tetragonal As10Fe10Pr4Tm (I4/m, no. 87)
functional: DFT-PBE
conventional cell volume (Z = 2): 831.0 Å³
volume per atom: 16.62 Å³

orthorhombic Ag2GeMnS4 (Pna2_1, no. 33)
functional: DFT (r2SCAN)
cell volume: 707.8 Å³
number of atoms in the cell: 32
volume per atom: 22.12 Å³

cubic AlRu2W (Fm-3m, no. 225)
functional: DFT-PBE
cell volume (16 atoms): 231.5 Å³
volume per atom: 14.47 Å³

La3Pb (Pm-3m)
functional: DFT (LDA)
unit cell volume (4 atoms): 123.5 Å³

rhombohedral GePtSr2 (R3m, no. 160)
functional: optB88-vdW
unit-cell volume (hexagonal axes): 403.7 Å³
number of atoms in the cell: 12
volume per atom: 33.65 Å³

monoclinic Ba2CaLaLiN6Si2 (Cc, no. 9)
functional: r2SCANh
unit cell volume: 779.0 Å³
number of formula units Z: 4

rhombohedral I2Mg2Te (R-3m, no. 166)
functional: r2SCAN+rVV10
unit-cell volume (hexagonal axes): 464.7 Å³
number of atoms in the cell: 15

orthorhombic Cl5KPbTl2 (Cmc2_1, no. 36)
functional: r2SCAN+rVV10
volume of the conventional unit cell: 1151 Å³
number of formula units Z: 4
volume per atom: 31.98 Å³

tetragonal O6SnSr2Ti (I4/m, no. 87)
functional: DFT-PBE
unit cell volume (Z = 2): 263.0 Å³

Hg2AuCu (P4/mmm)
functional: r2SCAN+SOC
cell volume: 71.24 Å³
number of formula units Z: 1

Mg3PdAl3Ge2 (P-62m)
functional: PET-MAD-S 1.6 (machine-learned potential)
cell volume V (9 atoms): 157.6 Å³
volume per atom: 17.52 Å³

tetragonal O4SiZr (I4_1md, no. 109)
functional: DFT (LDA)
cell volume (Z = 4): 242.1 Å³

orthorhombic HfO8Si3 (Fmm2, no. 42)
functional: DFT-PBE
unit cell volume (Z = 4): 1011 Å³
volume per atom: 21.06 Å³

hexagonal NbNi2 (P6_3/mmc, no. 194)
functional: SevenNet-0 (machine-learned potential)
unit cell volume (12 atoms): 156.6 Å³

orthorhombic S2Sn (Pbcn, no. 60)
functional: vdW-DF
cell volume: 300.0 Å³
number of atoms in the cell: 12

monoclinic Ba2FeMnO12Sr2Ta2 (C2/m, no. 12)
functional: DFT (r2SCAN)
unit cell volume (Z = 2): 518.8 Å³
volume per atom: 12.97 Å³

cubic AlCuLi2 (F-43m, no. 216)
functional: DFT (r2SCAN)
unit cell volume (Z = 4): 217.8 Å³

rhombohedral AlGaP2 (R3m, no. 160)
functional: DFT-PBEsol
cell volume V (hexagonal axes): 486.9 Å³
number of formula units Z: 6
volume per atom: 20.29 Å³

trigonal Al3In2N9Sc3Y (P31m, no. 157)
functional: SevenNet-0 (machine-learned potential)
volume of the conventional unit cell (Z = 1): 202.9 Å³

triclinic Al2As2Cs2Ni5O14 (P-1, no. 2)
functional: r2SCAN+U+rVV10
unit-cell volume: 324.8 Å³
number of formula units Z: 1
volume per atom: 12.99 Å³

rhombohedral Cd6O5S (R3, no. 146)
functional: hybrid DFT (HSE06)
cell volume V (hexagonal axes): 637.6 Å³
number of atoms in the cell: 36

rhombohedral BaInPt2 (R-3m, no. 166)
functional: DFT (r2SCAN)
cell volume (hexagonal axes): 311.4 Å³
number of formula units Z: 3
volume per atom: 25.95 Å³

monoclinic C12H8B2Br2O2 (P2_1/c, no. 14)
functional: r2SCAN+rVV10
unit cell volume: 569.4 Å³
number of atoms in the cell: 52
volume per atom: 10.95 Å³

cubic Mg4O8SiSn (F-43m, no. 216)
functional: DFT-PBEsol
unit cell volume: 585.3 Å³
number of atoms in the cell: 56
volume per atom: 10.45 Å³

tetragonal Al2KNaSi2 (P4mm, no. 99)
functional: DFT (LDA)
cell volume: 131.4 Å³
number of formula units Z: 1

rutile-type PdF2 (P42/mnm)
functional: DFT-PBEsol
conventional cell volume (6 atoms): 80.79 Å³

tetragonal Ba2NbO6Sb (P4/mmm, no. 123)
functional: DFT-PBE
cell volume (Z = 1): 154.8 Å³
volume per atom: 15.48 Å³

trigonal As2Ca3 (P-3m1, no. 164)
functional: hybrid DFT (HSE06)
remark: doubtful: it relaxed to a cell whose proportions differ from the given one's by over 8%
cell volume: 143.1 Å³
number of atoms in the cell: 5
volume per atom: 28.63 Å³

tetragonal Mg4MnPd5 (P4/mmm, no. 123)
functional: SevenNet-l3i5 (machine-learned potential)
remark: not the ground state
unit cell volume (10 atoms): 159.6 Å³
volume per atom: 15.96 Å³

trigonal Al4Ga4OsRu3 (P3_212, no. 153)
functional: DFT (r2SCAN)
volume of the conventional unit cell (Z = 3): 498.2 Å³

cubic AlCaH6Na (F-43m, no. 216)
functional: DFT-PBEsol
unit cell volume: 353.3 Å³
number of atoms in the cell: 36

L12 HfPt3
functional: r2SCAN+D3(BJ)-ATM+SOC
cell volume: 63.80 Å³
number of formula units Z: 1